DFT results

IrSn [P-3m1], W substituting for Sn, 1 in 18 by HSE06 (remark: doubtful: it includes the strain energy of another functional's geometry) => substitution energy 1.34 eV
Fe2KS3 [Cmcm] by r2SCAN => TMF 1930 K, Curie–Weiss temperature -1600 K, bandwidth of the spin-wave dispersion 287 meV, maximum magnon velocity v_max 97 km s⁻¹
BaFe2F7 [P-1] by r²SCAN+U => 5p orbital population per Ba atom (occupied states) 6.0, mean energy of the filled barium 5p states measured from the valence band edge -12.10 eV, 3d orbital population per Fe atom (occupied states) 5.8, mean energy of the filled iron 3d states measured from the valence band edge -5.64 eV, 2p orbital population per F atom (occupied states) 5.7, mean energy of the filled fluorine 2p states measured from the valence band edge -5.32 eV
CaCTeO5 [Pbca], at 300 K by r2SCAN => a-axis κph within one 100 nm crystallite 1.4 W/(m K), b-axis lattice thermal conductivity of a single 100 nm grain 1.8 W/(m K), κL ∥ c (within one 100 nm grain) 1.3 W/(m K)
NbSi3 on amorphous ZrO2 by r²SCAN with HSE06 band edges (remark: a learned potential made the glass; doubtful) => p-type Schottky barrier 4.00 eV
Hg2S2Te3Zn3 [Imm2], -2% uniaxial strain along [100] by HSE12+SOC => calculated bandgap energy 0.73 eV
Ni6In2N [P4/mmm] by r2SCAN => colour parameter L* 73, CIELAB a* 2, CIE b* 6, CIELAB chroma 6
BaSi2Sr3 [Pmc21], holes by r²SCAN+SOC (remark: The undoped crystal's own electrons and holes change the coefficient by 10 μV/K or more up to 10¹⁹ per cm³ at 600 K and up to 10²⁰ at 900 K, and the second set's often at heavier doping and lower temperature too. Those values, of which some even have their sign reversed, hang on the gap, and on giving electrons and holes the same relaxation time. r2SCAN usually makes a gap too narrow. HSE06 gives these bands a gap of 0.56 eV) => max. power factor/τ (T = 300 K) 4.6 ×10¹⁰ W/(m K² s)
Ni2SiY5 [I4/mcm] by r2SCAN => magnetization M 0.00 μ_B/atom
In2Sn6Sr [Cmmm] by r2SCAN => plasma frequency 5.52 eV, RMS Fermi velocity 9.13 ×10⁵ m/s, bulk resistivity × electron mean free path 16.0 ×10⁻¹⁶ Ω m², lowest Drude plasma frequency 4.40 eV, Drude plasma energy (maximum over directions) 7.19 eV, product of resistivity and electron mean free path along the most favourable axis 10.5 ×10⁻¹⁶ Ω m²
ditantalum silicide [I4/mmm] by PBEsol => elastic constant C13 129.0 GPa, elastic constant C33 420.0 GPa, elastic constant C44 84.93 GPa, Hill-averaged Poisson ratio 0.295, longitudinal sound velocity vl (polycrystalline) 5.044 km s⁻¹, transverse acoustic velocity vT in polycrystalline form 2.719 km s⁻¹
Al3GaP3Sb [Cm], -1% uniaxial strain along [010] by HSE06 => wavenumber of the lowest-lying optical phonon at the Brillouin zone centre (negative if imaginary) 65.38 cm^-1